{"compound": "Fe2 Pt3 W1", "space_group": "#123", "method": "r²SCAN", "unit-cell volume [Å³]": 86.43, "number of atoms in the cell": 6, "volume per atom [Å³]": 14.40}
{"compound": "Ag2 Au1 Nb1 O4", "space_group": "#187", "method": "MACE-MPA-0 (machine-learned potential)", "unit-cell volume [Å³]": 118.2, "number of atoms in the cell": 8}
{"compound": "Mg1 Sc5 Si1", "space_group": "#8", "method": "r²SCAN", "unit-cell volume (Z = 14) [Å³]": 2226}
{"compound": "P1 Ta1", "space_group": "#187", "method": "PBEsol", "unit-cell volume [Å³]": 30.98, "number of atoms in the cell": 2, "volume per atom [Å³]": 15.49}
{"compound": "As3 Ba2 Bi2 Sb1", "space_group": "#1", "method": "PET-OMat-S (machine-learned potential)", "unit-cell volume (8 atoms) [Å³]": 274.6}
{"compound": "Mo1 O9 W2", "space_group": "#65", "method": "PBE", "unit-cell volume [Å³]": 364.0, "number of atoms in the cell": 24}
{"compound": "Al2 Ni1 Ru1", "space_group": "#123", "method": "PW91", "unit-cell volume (Z = 1) [Å³]": 51.74}
{"compound": "thortveitite-type Cd₂As₂O₇", "space_group": "#12", "method": "r²SCAN", "unit-cell volume (22 atoms) [Å³]": 302.9, "volume per atom [Å³]": 13.77}
{"compound": "O4 Ti1 W1", "space_group": "#65", "method": "PBE", "unit-cell volume [Å³]": 132.3, "number of formula units Z": 2, "volume per atom [Å³]": 11.02}
{"compound": "W7Nb", "space_group": "P-4m2", "method": "PBEsol", "unit-cell volume [Å³]": 129.0, "number of atoms in the cell": 8, "volume per atom [Å³]": 16.12}
{"compound": "B2 SrCd", "method": "vdW-DF-cx", "unit-cell volume [Å³]": 62.07, "number of atoms in the cell": 2, "volume per atom [Å³]": 31.04}
{"compound": "Mg1 S2 Se2 Zn3", "space_group": "#156", "method": "PET-OMat-S (machine-learned potential)", "unit-cell volume [Å³]": 181.1, "number of formula units Z": 1}
{"compound": "Nb5MnAu4", "space_group": "P4/mmm", "method": "PET-OMat-S (machine-learned potential)", "unit-cell volume [Å³]": 171.7, "number of formula units Z": 1}
{"compound": "polar orthorhombic ZrO₂", "method": "MACE-MPA-0+D3(BJ) (machine-learned potential)", "unit-cell volume [Å³]": 139.4, "number of atoms in the cell": 12}
{"compound": "Ge2 Lu1 Mn2", "space_group": "#139", "method": "r²SCAN", "unit-cell volume (Z = 2) [Å³]": 176.2}
{"compound": "half-Heusler ZrCoBi", "method": "vdW-DF2", "unit-cell volume (Z = 4) [Å³]": 261.0}
{"compound": "Cu4 Pd3", "space_group": "#69", "method": "SevenNet-0 (machine-learned potential)", "unit-cell volume [Å³]": 378.5, "number of formula units Z": 4, "volume per atom [Å³]": 13.52}
{"compound": "Mg2Pb2SeTe3", "space_group": "Fmm2", "method": "PBEsol", "unit-cell volume [Å³]": 1197, "number of atoms in the cell": 32, "volume per atom [Å³]": 37.42}
{"compound": "cubic CdS", "space_group": "#216", "method": "r²SCAN", "unit-cell volume (8 atoms) [Å³]": 203.6}
{"compound": "As4 Ga8 N1 P3", "space_group": "#160", "method": "PBEsol", "unit-cell volume (hexagonal axes) [Å³]": 964.4, "number of atoms in the cell": 48, "volume per atom [Å³]": 20.09}
{"compound": "Al1 Lu1 O3", "space_group": "#11", "method": "MACE-MPA-0+D3(BJ) (machine-learned potential)", "unit-cell volume [Å³]": 112.2, "number of formula units Z": 2, "volume per atom [Å³]": 11.22}
{"compound": "Br2 Cs2 I4 Li1 Sb1", "space_group": "#6", "method": "PET-OMat-S (machine-learned potential)", "unit-cell volume (Z = 1) [Å³]": 453.7}
{"compound": "Nb2 Ta1 W1", "space_group": "#216", "method": "PBE", "unit-cell volume (16 atoms) [Å³]": 280.7}
{"compound": "Ba1 Si2", "space_group": "#191", "method": "r²SCAN", "unit-cell volume [Å³]": 74.99, "number of atoms in the cell": 3}
{"compound": "Ge1 Sn1", "space_group": "#186", "method": "SCAN", "unit-cell volume [Å³]": 115.1, "number of formula units Z": 2, "volume per atom [Å³]": 28.77}
{"compound": "TiMoN", "space_group": "C2/c", "method": "PBE", "unit-cell volume (Z = 4) [Å³]": 146.2, "volume per atom [Å³]": 12.18}
{"compound": "Gd1 La1 O4 Rb2", "space_group": "#164", "method": "r²SCAN", "unit-cell volume (8 atoms) [Å³]": 149.8, "volume per atom [Å³]": 18.72}
{"compound": "Ba3Mg2Cu2Bi4", "space_group": "P-3m1", "method": "PBE0", "unit-cell volume [Å³]": 354.9, "number of formula units Z": 1}
{"compound": "ZrIrGe", "space_group": "Pnma", "method": "mBEEF", "unit-cell volume [Å³]": 196.6, "number of atoms in the cell": 12}
{"compound": "SrAuZnSi2", "space_group": "F222", "method": "vdW-DF", "unit-cell volume (20 atoms) [Å³]": 417.8}
{"compound": "LiNaPb2Br4Cl2", "space_group": "P1", "method": "HSE06", "unit-cell volume [Å³]": 308.0, "number of formula units Z": 1}
{"compound": "Mg2OsRuO8", "space_group": "P2", "method": "PBEsol", "remark": "doubtful", "unit-cell volume (Z = 1) [Å³]": 129.2}